Calculated properties

tetragonal Cu2CdGeTe4 (I-42m) was studied in PET-OMAD-S (machine-learned potential), where its minimum optical phonon frequency ω_min at the Γ point (imaginary modes negative) equals 41.86 cm-1, its directionally averaged linear coefficient of thermal expansion (CTE) at room temperature equals 8.111 ppm/°C, its mean Gruneisen parameter ⟨γ⟩ (300 K) equals 0.869, its Cp (300 K) equals 193.92 J/(mol K) and its 298.15 K entropy equals 343.28 J/(mol K).
rhombohedral Pt4Cu (R-3m) was studied in r2SCAN meta-GGA, where its ΔE_hull equals 50 meV/atom, its atomization energy per atom equals 5.39 eV/atom, its total density of states (TDOS) at EF equals 1.20 per eV per atom, its γ_band equals 14.15 mJ/(mol K²), its volumetric mass density equals 19.14 g/cm^3 and its ΔEf with SOC equals -0.064 eV/atom.
monoclinic TlCu2SeS2 (Cc) was studied in r2SCAN meta-GGA, where its ΔE_hull equals 19 meV/atom, its atomization energy per atom equals 3.35 eV/atom, its total density of states (TDOS) at EF equals 0.47 per eV per atom, its γ_band equals 6.66 mJ/(mol K²), its volumetric mass density equals 6.13 g/cm^3 and its ΔEf with SOC equals -0.297 eV/atom.
body-centered cubic Sr was studied in r2SCAN meta-GGA, where its directionally averaged linear coefficient of thermal expansion (CTE) at room temperature equals 25.98 ppm/°C, its mean Gruneisen parameter ⟨γ⟩ (300 K) equals 1.085, its Cp (300 K) equals 26.34 J/(mol K) and its 298.15 K entropy equals 55.76 J/(mol K). In the lab, Sr (Fm-3m) shows a linear thermal expansion coefficient of 23 10⁻⁶/K, a heat capacity of 26.4 J/(mol K) (298 K) and a standard entropy of 54.4 J/(mol K) (298 K). In the lab, Sr (fcc, Fm-3m) shows a Grüneisen parameter of 1.1 (293 K).
Within r2SCAN meta-GGA, rhombohedral Na4CeIn3S8 (R-3m) is found to have a ΔE_hull of 34 meV/atom, an atomization energy per atom of 3.76 eV/atom, a total density of states (TDOS) at EF of 0.14 per eV per atom, a γ_band of 5.3 mJ/(mol K²) and a volumetric mass density of 3.93 g/cm^3.
orthorhombic Cs2CoBr4Cl2 (Immm) was studied in r2SCAN+U+rVV10, where its ΔE_hull equals 126 meV/atom, its total density of states (TDOS) at EF equals 0.32 per eV per atom, its γ_band equals 6.66 mJ/(mol K²) and its volumetric mass density equals 4.34 g/cm^3.
Np2Pd2In (P4/mbm) was studied in r2SCAN meta-GGA, where its ΔE_hull equals 0.0 meV/atom, its atomization energy per atom equals 4.55 eV/atom, its total density of states (TDOS) at EF equals 0.54 per eV per atom, its γ_band equals 6.40 mJ/(mol K²), its volumetric mass density equals 11.53 g/cm^3 and its ΔEf with SOC equals -0.631 eV/atom.
Within r2SCAN meta-GGA, orthorhombic Sc3AlGe2 (Immm) is found to have a ΔE_hull of 38 meV/atom, an atomization energy per atom of 4.71 eV/atom, a total density of states (TDOS) at EF of 0.57 per eV per atom, a γ_band of 8.10 mJ/(mol K²) and a volumetric mass density of 4.42 g/cm^3.
Within r2SCAN meta-GGA, γ-TeO2 is found to have a phonon contribution to the entropy (T = 50 K) of 7.8 J/(mol K), a phonon contribution to the entropy (T = 100 K) of 22.5 J/(mol K), a phonon contribution to the entropy (T = 200 K) of 49.5 J/(mol K), a phonon contribution to the entropy (T = 298 K) of 70.8 J/(mol K), a phonon contribution to the entropy (T = 600 K) of 116.1 J/(mol K) and a phonon contribution to the entropy (T = 1000 K) of 152.7 J/(mol K). Measurements on TeO2 (P41212) find a standard entropy of 17.7 cal/(mol K) (298 K).
Within r2SCAN meta-GGA, CuGa2 co-doped with Ag (3 of 7 Cu sites) and Al (5 of 14 Ga sites) (remark: it fails the test of stability) is found to have an excess volume relative to the pure elements of -1.75 %, a heat of formation of -0.0298 eV/atom and an energy above the convex hull of competing phases of 0.065 eV/atom.
Within r2SCAN meta-GGA, Ni8BP2 (C2/m) is found to have a ΔE_hull of 63 meV/atom, an atomization energy per atom of 4.90 eV/atom, a total density of states (TDOS) at EF of 0.43 per eV per atom, a γ_band of 11.1 mJ/(mol K²) and a volumetric mass density of 8.11 g/cm^3.
Within r2SCAN meta-GGA, SrPbCdO2Br2 (Cm) is found to have a Cv (T = 50 K) of 74.9 J/(mol K), a Cv (T = 100 K) of 114.8 J/(mol K), a Cv (T = 200 K) of 147.0 J/(mol K), a Cv (T = 298 K) of 159.6 J/(mol K), a Cv (T = 600 K) of 170.1 J/(mol K) and a Cv (T = 1000 K) of 172.9 J/(mol K).